Within r²SCAN+U, monoclinic LiFeGe2O6 [C2/c] is found to have an energy separation to the next valence band of the same spin of 0.00 eV.

Within r²SCAN+U, Ra2MnPuO6 [Fmmm] is found to have an energy separation to the next valence band of the same spin of 0.34 eV.

MnGa2TeSe3 [P1] was studied in r²SCAN+rVV10, where its energy separation to the next valence band of the same spin equals 0.11 eV.

Within r²SCAN+U, triclinic Li6Cr2O7 [P-1] is found to have an energy separation to the next valence band of the same spin of 0.05 eV.

Within r²SCAN+rVV10, monoclinic K2YUTe4 [P2/m] is found to have an energy separation to the next valence band of the same spin of 0.03 eV.

Within r²SCAN+U, Ra3MnO5 [I4/mcm] is found to have an energy separation to the next valence band of the same spin of 0.11 eV.

rhombohedral MnTiF6 [R-3] was studied in r²SCAN+U, where its energy separation to the next valence band of the same spin equals 0.06 eV.